K3VCl7 (Cm) by r2SCAN+U+rVV10 → effective hole mass 8° away from the [101] direction 8.2 m_e, hole eff. mass (b direction) 14 m_e, effective hole mass 13° away from the [10−1] direction 23 m_e
cadmium pyroantimonate (Cd2Sb2O7) (Imma) by r²SCAN → hole eff. mass (b direction) 1.9 m_e, hole effective mass along [100] 2.0 m_e, hole effective mass along the c axis 3.0 m_e
C12H30O24Sm2 (P-1) by r2SCAN+rVV10 → mh* (10° from a) 6.0 m_e, mh* (11° from b) 29 m_e
BiPoCl (P3m1) by r2SCAN+rVV10 → basal-plane hole effective mass 0.66 m_e, hole effective mass along the c axis 0.53 m_e
calcium methanoate (C2H2CaO4) (P43212) by r2SCAN+rVV10 → basal-plane hole effective mass 9.9 m_e, hole effective mass along the c axis 8.1 m_e